| Crystal | Space group | Case | Method | Remark | Result |
|---|---|---|---|---|---|
| SrRhTeO6 | P312 | (10-11) surface, ending in 2 O over Rh | DFT-r2SCAN | - | work function Φ 5.3 eV |
| Sc$_{2}$Rh$_{4}$InAl | P4/mmm, tetragonal | (100)-oriented surface, ScRh$_{2}$In-terminated, with ScRh$_{2}$Al beneath | DFT-r2SCAN | - | work function Φ 4.1 eV |
| Cs2SrCd2Te4 | C2/m | - | r2SCAN+rVV10 | - | u$_{rms}$(Cs) along a at 298 K 0.161 Å; root mean square displacement (RMSD) of Cs along the crystallographic b axis at 298 K 0.160 Å; root-mean-square displacement of cesium along the c axis at 298 K 0.159 Å; u$_{rms}$(Sr) along a at 298 K 0.125 Å; root mean square displacement (RMSD) of Sr along the crystallographic b axis at 298 K 0.116 Å; root-mean-square displacement of strontium along the c axis at 298 K 0.130 Å |
| DyFeGe2 | P21/m | - | DFT-r2SCAN | - | elastic stiffness C44 44.7 GPa; elastic stiffness C55 44.8 GPa; elastic stiffness C66 35.3 GPa; elastic stiffness C15 -12.4 GPa; elastic stiffness C25 7.4 GPa; elastic stiffness C35 -20.7 GPa |
| Pb$_{3}$SnS$_{2}$Se$_{2}$ | Pmm2, orthorhombic | - | vdW-DF-C09 | doubtful: it includes the strain energy of another functional's geometry | formation energy from the elements -0.6 eV per atom |
| HfCoSi | Pnma, orthorhombic | (100)-oriented surface, terminated by 2 Hf, with Co beneath | DFT-r2SCAN | - | work function Φ 3.6 eV |
| CsNaSe | P-6m2, hexagonal | - | DFT-PBEsol | - | lowest Γ-point phonon frequency excluding acoustic modes (imaginary reported as negative) 51.90 cm⁻¹; κ$_{l}$,avg (300 K) 0.777 W/m-K; lattice thermal conductivity perpendicular to the c axis at room temperature 0.834 W/m-K; lattice thermal conductivity κ$_{L}$ along c at room temperature 0.665 W/m-K; Tr(κ$_{L}$)/3 at room temperature with zero isotopic mass variance 0.781 W/m-K; average ε$_{∞}$ 4.162 |
| Ba$_{4}$GeP$_{4}$ | P-43n, cubic | - | r2SCAN+rVV10 | - | pressure coefficient of the band gap dE_g/dP -23.6 meV/GPa; theoretical bandgap volume deformation potential α$_{V}$ 1.06 eV; theoretical volume deformation potential of the minimum direct band gap 1.01 eV; bulk modulus 44.8 GPa |
| Ba4Zr3S10 | I4/mmm | +3% uniaxial strain along [110] | PBE0 | - | theoretical minimum direct band gap 2.154 eV; energy difference ΔE with respect to the unstrained lattice 6.193 meV/atom; uniaxial stress (tension positive) 2.514 GPa |
| monoclinic Ba$_{2}$MgSi$_{2}$O$_{7}$ | - | substitutional K on the Ba site (KBa) | r2SCAN with HSE06 band edges | further charges may be stable | acceptor level (0/-) above E$_{v}$ 1.49 eV; acceptor level (0/-) below E$_{c}$ 4.76 eV |
| Co$_{2}$Mn$_{3}$O$_{8}$ | Pmn2$_{1}$, orthorhombic | (100)-oriented surface, terminated by Mn (out of MnO), with O (out of MnO) and O beneath | r2SCAN+U | - | atom-projected moment m of the Mn atoms closest to the surface 3.17 μ_B |
| TlCuNpS$_{3}$ | Cmcm, orthorhombic | - | DFT-HSE06 | - | theoretical VBM–CBM gap 1.7 eV |
| Mn$_{3}$(PO$_{4}$)$_{2}$ | P2$_{1}$/c, monoclinic | - | derived from the RPA on the spins' coupling (on r2SCAN+U's orbitals) | - | magnitude of the RPA energy difference between FM and the most stable non-FM spin configuration 9 meV per magnetic atom |
| Mg$_{2}$AgInS$_{4}$ | Cm, monoclinic | - | DFT-r2SCAN | - | electron effective mass 0.23 m_e |
| Sc6PSe5 | C2/m | - | DFT-r2SCAN | - | ε$_{2}$^inter(0.5 eV) 50; ε$_{2}$^inter(0.75 eV) 59; ε$_{2}$^inter(1 eV) 28; ε$_{2}$^inter(1.25 eV) 13; ε$_{2}$^inter(1.5 eV) 8.0; ε$_{2}$^inter(2 eV) 4.2 |
| RbCsY$_{2}$Se$_{4}$ | P-6m2, hexagonal | - | DFT-HSE06 | - | theoretical minimum direct band gap 3.591 eV |
| Sc$_{6}$Sn$_{2}$N | P-3m1, trigonal | - | BLYP | - | theoretical VBM–CBM gap 0.0 eV |
| C$_{16}$H$_{8}$O$_{8}$Th | C2/c, monoclinic | - | r2SCAN+rVV10 shifted to the HSE06 gap | - | long-wavelength index of refraction 1.71; high-frequency dielectric constant ε$_{∞}$ 2.92; real part of the complex refractive index at 589 nm 1.76; optical birefringence (λ → ∞) 0.193; birefringence Δn at 589 nm 0.210; Abbe number (ν$_{d}$) 18 |
| PtSeS on PtS2 | - | - | r2SCAN+rVV10 with HSE06 band edges | this method failed a lab check: barrier for holes | valence band step from PtSeS to PtS$_{2}$ -0.183 eV |
| C$_{2}$H$_{4}$N$_{8}$O$_{2}$Zn | C2/c, monoclinic | - | DFT-HSE06 | - | high-frequency dielectric constant ε$_{∞}$ 2.75; refractive index 1.66; n$_{max}$ − n$_{min}$ 0.329; reflectivity below the band gap 0.061; electronic polarizability 14.5 Å³ per formula unit |
| FeRh$_{6}$Pt$_{5}$ | Immm, orthorhombic | - | DFT-r2SCAN | - | Fe 3d PDOS at E$_{F}$ (states/eV/Fe atom) 0.45; Rh 4d PDOS at E$_{F}$ (states/eV/Rh atom) 1.44; Pt 5d PDOS at E$_{F}$ (states/eV/Pt atom) 0.98 |
| HfO$_{2}$ | Pca2$_{1}$, orthorhombic | holes in the valence band | HSE06 + SOC | - | Seebeck coefficient (1e+18 cm⁻³ doping, 600 K) 762 uV/K; Seebeck coefficient (1e+19 cm⁻³ doping, 600 K) 564 uV/K; Seebeck coefficient (1e+20 cm⁻³ doping, 600 K) 369 uV/K; Seebeck coefficient (1e+21 cm⁻³ doping, 600 K) 194 uV/K |
| Mg2PN3 | Cmc21 | - | DFT-r2SCAN | without LO-TO splitting | highest optical phonon frequency at Γ 1003 cm⁻¹ |
| alpha-GeS | - | (101)-oriented surface, terminated by a half-occupied layer of Ge, with Ge and S beneath | r2SCAN+rVV10 | - | perpendicular relaxation of the outermost germanium atoms away from the slab's central plane -0.68 Å |
| Ag3Au7Zn2 | P2/m | - | DFT-HSE06 | - | theoretical VBM–CBM gap 0.0 eV |
| Y$_{4}$CuTe$_{2}$Se | P2/m, monoclinic | - | r2SCAN+rVV10 | metallic, and in good metals electrons carry most of the heat | B/G 1.96; speed of longitudinal sound waves 4.36 km s⁻¹; transverse sound velocity 2.40 km s⁻¹; average sound speed v$_{avg}$ 2.68 km s⁻¹; θ$_{D}$ 268 K; κ$_{L}$,min 0.58 W/m-K |
| YSc2Au4In | R-3m | - | DFT-r2SCAN | - | Y 4d PDOS at E$_{F}$ (states/eV/Y atom) 0.76; Sc 3d PDOS at E$_{F}$ (states/eV/Sc atom) 0.74; Au 5d PDOS at E$_{F}$ (states/eV/Au atom) 0.075; In 5s PDOS at E$_{F}$ (states/eV/In atom) 0.027; In 5p PDOS at E$_{F}$ (states/eV/In atom) 0.22 |
| KNp$_{3}$O$_{9}$ | P1, triclinic | - | r2SCAN+U | - | cell volume per atom 18 Å^3/atom |
| Ca$_{3}$SbAs | Pmmn, orthorhombic | - | HSE06 + SOC | - | S$_{undoped}$(600 K) with DOS scattering -174 uV/K; S$_{undoped}$(900 K) with DOS scattering -68 uV/K |
| Hf$_{2}$RhHg$_{3}$ | P4mm, tetragonal | - | PET-MAD-S 1.6 (machine-learned potential) | - | bulk elastic modulus 104 GPa |
| MgTaNi$_{2}$ | P4/mmm, tetragonal | (110)-oriented surface, 4.3 Å film | DFT-r2SCAN | - | E$_{surf}$ 1.7 J m-2 |
| NaCuMnTeSe | P3m1, trigonal | 1 + 1 superlattice | DFT-HSE06 | - | cell volume per atom 24 Å^3/atom |